Simulation summary

Formula	Symmetry	System	Theory	Result
MnZnSnSe4	Imma	neutral Se interstitial, 28-atom cell	PBEsol+DMFT	largest local d moment surviving at long times in the paramagnet 4.441 Bohr magnetons; maximum short-time (τ = 0) d-shell moment 4.490 Bohr magnetons
Cs4Cl3Br	Pm-3m	-	DSH	theoretical largest energy gap near the Fermi level 8.104 eV; theoretical E_LUMO − E_HOMO 8.104 eV
V3AlC	Cmcm	-	DFT (r2SCAN)	V/N 12.2 Å³ per atom
Sr2CuAtO6	I4/m	-	r²SCAN+U	maximum ρλ over the transport axes 497 ×10⁻¹⁶ Ω m²